| Crystal | Symmetry | Theory | Remark | Result |
|---|---|---|---|---|
| Fe2Co4Pd | R3m | TM | another spin order may be lower | net magnetic moment 12.34 μB/formula unit |
| Li4Ta3NbO12 | R3 | r2SCAN | - | total magnetic moment per formula unit 0.00 μB |
| FeCoMn2 | F-43m | r2SCAN+rVV10 | - | total magnetic moment 12.05 μB per formula unit |
| Cs2LiIrH6 | Fm-3m | r2SCAN | - | magnetic moment 0.00 μB/formula unit |
| Nb3TaCo4 | P4/mmm | PBEsol | another spin order may be lower | net magnetic moment 6.73 μB per formula unit |
| FeCoSi | Pnma | r2SCAN | - | total spin moment 2.81 μB per formula unit |
| AlMoCl6 | C2/m | r2SCAN+rVV10 | - | magnetic moment per formula unit 0.00 μB |
| LiLuGe | P-62m | r2SCAN | - | net moment 0.00 μB/formula unit |
| Li2BeCl4 | I-42m | r2SCANh | - | total spin moment 0.00 μB/formula unit |
| Rb5ErO4 | Pmmn | r2SCAN+rVV10 | 4f moments left out | magnetic moment 0.00 μB per formula unit |
| CsNaSiAs2 | C2/m | r2SCAN+rVV10 | - | total magnetic moment 0.00 μB per formula unit |
| Li2CrF4 | C2/m | r2SCAN+U | - | net moment 0.00 μB/formula unit |
| CoMoO3F2 | Cmcm | r2SCAN | another spin order may be lower | magnetic moment 3.00 μB per formula unit |
| Fe7Ni5 | P4/mmm | r2SCAN | - | net magnetic moment 23.08 μB per formula unit |
| CuPd2F6 | P2_1/c | r2SCAN | - | net moment 0.00 μB/formula unit |
| CrPt12Sn3 | P4/mmm | optPBE-vdW | - | total magnetic moment 2.87 μB per formula unit |
| CeTc4P2 | Cmmm | r2SCAN | - | magnetic moment 0.00 μB/formula unit |
| Zr3Cu2Tl2 | Cmmm | r2SCAN | the magnetic order is undecided | total spin moment 0.00 μB per formula unit |
| inverse Heusler Fe2NiGa | - | HSE06 | - | net magnetic moment 5.78 μB/formula unit |
| Cs6S11 | Cm | r2SCAN+rVV10 | - | magnetic moment 0.00 μB/formula unit |
| W4As2Se11 | P3 | r2SCAN+rVV10 | - | total magnetic moment 0.00 μB/formula unit |
| MoMnP | Pnma | r2SCAN | - | magnetic moment 0.00 μB/formula unit |
| AuSiP | P63mc | r2SCAN | - | total magnetic moment 0.00 μB/formula unit |
| Co7Pt | P-6m2 | BEEF-vdW | - | total spin moment 11.82 μB/formula unit |